Computed values

r2SCAN+rVV10 run on amorphous C57H25Si18 at 2.700 g/cm³ (remark: a learned potential made the glass; the glass is under strong stress) finished: isotropic pressure = 14.5 GPa
r2SCAN+rVV10 run on melt-quenched amorphous Si0.58C0.42 (density 2.481 g/cm³) (remark: a learned potential made the glass) finished: isotropic pressure = -8.5 GPa